Simulation summary

DFT-r2SCAN predicts that CuGePS (R3m, No. 160) has a net moment m per formula unit of 0.00 μ_B.

DFT-r2SCAN gives CsRbSc6In6(NO2)2F40 (P-1) a net magnetic moment of 0.00 μB/formula unit.

PBEsol+SOC predicts that MnWF6 (R-3, No. 148) has a magnetic moment of 3.08 μB/formula unit.

DFT-PBEsol predicts that rock-salt ErSb (Fm-3m, No. 225) (remark: other calculations of this phase find no net moment) has a magnetic moment of 2.69 μB per formula unit.